First-principles data

## AuAgS (space group Fddd)
r2SCAN, of the electrons alone, at long wavelengths results
optical refractive index: 3.004
refractive index anisotropy (Δn): 0.141

## HfSrRbF7 (space group Cmcm)
r2SCAN, of the electrons alone, at long wavelengths results
optical refractive index: 1.431
refractive index anisotropy (Δn): 0.016

## Ba3Te2O9 (space group P63/mmc)
r2SCAN, of the electrons alone, at long wavelengths results
optical refractive index: 1.829
refractive index anisotropy (Δn): 0.070

## PdHgSe2 (space group C2/m)
r2SCAN, of the electrons alone results
optical refractive index: 3.618
refractive index anisotropy (Δn): 0.701

## FrV3O12Te2 (space group P63)
r2SCAN, of the electrons alone, at long wavelengths results
optical refractive index: 2.139
refractive index anisotropy (Δn): 0.184

## Th2Na2P3F (space group R3m)
r2SCAN, of the electrons alone, at long wavelengths results
optical refractive index: 2.790
refractive index anisotropy (Δn): 1.100

## La2O6S (space group C2/c)
r2SCAN, of the electrons alone, at long wavelengths results
optical refractive index: 1.891
refractive index anisotropy (Δn): 0.073

## half-Heusler LiMgSb (space group F-43m)
r2SCAN, of the electrons alone, at long wavelengths results
optical refractive index: 3.153
refractive index anisotropy (Δn): 0.000

## B2 NaCl (space group Pm-3m)
r2SCAN, of the electrons alone, at long wavelengths results
optical refractive index: 1.606
refractive index anisotropy (Δn): 0.000
expt.: NaCl (Fm-3m): refractive index = 1.55 (at 690 nm)

## Ba2LuNbO6 (space group Fm-3m)
r2SCAN, of the electrons alone, at long wavelengths results
optical refractive index: 2.130
refractive index anisotropy (Δn): 0.000

## SnCaRb2F6 (space group R-3)
r2SCAN, of the electrons alone, at long wavelengths results
optical refractive index: 1.561
refractive index anisotropy (Δn): 0.006

## Na3BO3 (space group Imm2)
PBEsol, of the electrons alone, at long wavelengths results
optical refractive index: 1.573
refractive index anisotropy (Δn): 0.099

## PbF2 (space group Fm-3m)
r2SCAN, of the electrons alone, at long wavelengths results
optical refractive index: 1.782
refractive index anisotropy (Δn): 0.000
expt.: refractive index = 1.766 (8-coordinated Pb, at 589 nm)

## TiCaLi2O4 (space group I-42m)
r2SCAN, of the electrons alone, at long wavelengths results
optical refractive index: 1.877
refractive index anisotropy (Δn): 0.009

## NaC4N3 (space group P-1)
r2SCAN, of the electrons alone results
optical refractive index: 1.548
refractive index anisotropy (Δn): 0.260

## BaNaTeF (space group P4/nmm)
r2SCAN, of the electrons alone, at long wavelengths results
optical refractive index: 2.035
refractive index anisotropy (Δn): 0.097